Ca4Ta2O9 (space group Pbcn) was studied in r2SCAN meta-GGA, where its average QTAIM atomic volume of Ca equals 11.9 Å³, its average QTAIM atomic volume of Ta equals 9.5 Å³ and its average QTAIM atomic volume of O equals 15.2 Å³.
monoclinic BiAu8O4(AsO4)7 (space group #5) was studied in r2SCAN meta-GGA, where its E_f equals -0.73 eV per atom.
Within DFT (PBEsol), Sr2LuPO6 (space group Fm-3m) (started as C2/m) is found to have a relative energy vs. the Fm-3m polymorph of 0.00 meV per atom.
Al on Ti's site in Mg2TiO4 (space group P4122) was studied in HSE06 hybrid DFT, where its ε(+1/-1) − E_v equals 1.20 eV and its E_c − ε(+1/-1) equals 4.03 eV.